Calculated properties

According to r2SCAN+rVV10, Zn6Ga2Sb4Te5 (space group P21) has a unit-cell volume (34 atoms) of 988.0 Å³.

At the PBE0+SOC level, stannite Cu2HgSiTe4 shows a unit-cell volume (Z = 2) of 449.7 Å³ and a volume per atom of 28.11 Å³.

At the BLYP+D3(BJ) level, HgTe (space group P3221) shows a unit-cell volume (6 atoms) of 172.0 Å³ and a volume per atom of 28.67 Å³.

At the MACE-MPA-0 (machine-learned potential) level, TiCo4Al5 (space group P4/mmm) shows a unit-cell volume of 124.7 Å³ and a number of atoms in the cell of 10.

At the r2SCAN+rVV10 level, Si2H2S (space group Cmcm) shows a unit-cell volume (Z = 4) of 359.8 Å³.

According to LDA, YAlTe2 (space group Pm) has a unit-cell volume of 99.91 Å³ and a number of atoms in the cell of 4.

At the r²SCAN level, ZrVSn (space group I4/mmm) shows a unit-cell volume of 242.8 Å³ and a number of atoms in the cell of 12.

According to PET-MAD-S 1.6 (machine-learned potential), Al3Te4 (space group Fd-3m) has a unit-cell volume (56 atoms) of 1583 Å³.